DFT results

According to r2SCAN meta-GGA, Ca₂Pt₃O₈ in C2/m has a mean vibrational wavenumber of the Ca sublattice of 222 1/cm, a mean vibrational wavenumber of the Pt sublattice of 199 1/cm and a mean vibrational wavenumber of the O sublattice of 479 1/cm.
At the r²SCAN+U level, NaFe(SeO4)2 in C2/m shows a mean vibrational wavenumber of the Na sublattice of 153 1/cm, a mean vibrational wavenumber of the Fe sublattice of 240 1/cm, a mean vibrational wavenumber of the Se sublattice of 336 1/cm and a mean vibrational wavenumber of the O sublattice of 449 1/cm.